DFT results

Tl3Cu3Ta2S8 [C2], Eu on Cu's site, site 4c at 0.13 0.25 0.68 by r2SCAN+rVV10 with HSE06 band edges -> zero phonon line (hole capture at charge 0) 2.31 eV, relaxation energy (hole capture at charge 0) 0.24 eV, mean phonon energy (hole capture at charge 0) 23 meV, classical barrier to nonradiative capture (hole capture at charge 0) 4.39 eV, emission peak if radiative (hole capture at charge 0) 2.06 eV, emission width at 300 K (hole capture at charge 0) 0.27 eV
orthorhombic perovskite PbZrO3 [Pbam], Pb_Zr center by r2SCAN with HSE06 band edges -> zero phonon line (electron capture at charge -1) 2.24 eV, relaxation energy (electron capture at charge -1) 1.03 eV, mean phonon energy (electron capture at charge -1) 62 meV, lower bound on the Huang Rhys factor (electron capture at charge -1) 16.4, classical barrier to nonradiative capture (electron capture at charge -1) 0.36 eV, emission peak if radiative (electron capture at charge -1) 1.21 eV
columbite-type ZnV2O6, Nd_Zn center by r2SCAN with HSE06 band edges -> zero phonon line (hole capture at charge 0) 2.87 eV, relaxation energy (hole capture at charge 0) 0.25 eV, mean phonon energy (hole capture at charge 0) 84 meV, lower bound on the Huang Rhys factor (hole capture at charge 0) 2.9, classical barrier to nonradiative capture (hole capture at charge 0) 6.96 eV, emission peak if radiative (hole capture at charge 0) 2.62 eV
CsNa8B21O36 [I-4], Mg_Na center, site 8g at 0.1 0.39 0.95 by r2SCAN with HSE06 band edges (remark: further charges may be stable) -> zero phonon line (hole capture at charge 0) 5.08 eV, relaxation energy (hole capture at charge 0) 2.61 eV, mean phonon energy (hole capture at charge 0) 102 meV, lower bound on the Huang Rhys factor (hole capture at charge 0) 25.5, classical barrier to nonradiative capture (hole capture at charge 0) 0.59 eV, emission peak if radiative (hole capture at charge 0) 2.47 eV